crystal  symmetry  theory  remark  net magnetic moment [μB per atom]
NbSeBr3  P6_3/m, no. 176  r2SCAN+D4  -  0.00
HgPd5P  P4/mmm, no. 123  DFT-r2SCAN  -  0.00
Tm2LiPS2  P-3m1, no. 164  DFT-r2SCAN  4f moments left out  0.00
OsCoCa2Si2  P-4m2, no. 115  DFT-r2SCAN  -  0.00
AuCu5S4  P-4, no. 81  DFT-r2SCAN  -  0.00
BiCrO4  P6222  r2SCAN+U  the magnetic order is undecided  0.17
RhThSb  R3m, no. 160  DFT-r2SCAN  -  0.00
half-Heusler lithium magnesium nitride  -  rev-vdW-DF2  -  0.00
LiOH·4H2O  P1, no. 1  r2SCAN+D4  -  0.00
EuBO3  P21  DFT-r2SCAN  -  1.20
Na2TcI6  R-3  r2SCAN+rVV10  -  0.00
ScGeO2N  R3m  r2SCAN+rVV10  -  0.00